Simulation summary

Within r2SCAN, Pr2Ge2O7 (P1) (remark: 4f levels left out) is found to have an energy above hull of 0.0 meV/atom and a density of 5.83 g/cm³.
BaF8In2 (C2/m) was studied in r2SCAN, where its energy above hull equals 0.0 meV/atom, its cohesive energy equals 4.48 eV/atom and its density equals 6.07 g/cm³.
Within r2SCAN+rVV10, Tl2HgGe2Cl6 (P-1) is found to have an energy above hull of 70 meV/atom, a cohesive energy of 2.88 eV/atom, a density of 5.04 g/cm³ and a formation energy with spin-orbit coupling of -0.891 eV/atom.
Li2Ca2Si2O7 (P6122) was studied in r2SCAN, where its energy above hull equals 8 meV/atom, its cohesive energy equals 5.86 eV/atom and its density equals 2.83 g/cm³.
Within r2SCAN+rVV10, ClCs2HfI5 (I4mm) is found to have an energy above hull of 11 meV/atom, a cohesive energy of 3.48 eV/atom, a density of 4.93 g/cm³ and a formation energy with spin-orbit coupling of -1.594 eV/atom.
Within r2SCAN+rVV10, ordered KSbSe1.5S0.5 (P1) is found to have an energy above hull of 6 meV/atom, a cohesive energy of 3.15 eV/atom, a density of 3.91 g/cm³ and a formation energy with spin-orbit coupling of -0.817 eV/atom.
I6MnZr (P-31c) was studied in r2SCAN+U+rVV10, where its energy above hull equals 0.0 meV/atom, its density equals 4.99 g/cm³ and its formation energy with spin-orbit coupling equals -0.968 eV/atom.
Within r2SCAN+rVV10, Cl6ThTl2 (P21/c) is found to have an energy above hull of 60 meV/atom, a cohesive energy of 4.07 eV/atom, a density of 5.02 g/cm³ and a formation energy with spin-orbit coupling of -1.924 eV/atom.